formula	symmetry	functional	result
Rb2AgCl3	Pnma, #62	r2SCAN+rVV10	electric field gradient (EFG) V_zz at silver nuclei -0.47 ×10²¹ V/m²; η of the EFG at Ag 0.54
BaSrAu2Sb2	P-3m1, #164	r2SCAN+rVV10	electric field gradient (EFG) V_zz at antimony nuclei -23.9 ×10²¹ V/m²; η of the EFG at Sb 0.00; Sb quadrupolar coupling constant C_Q (absolute value) 314 MHz; highest Sb NQR frequency 94.3 MHz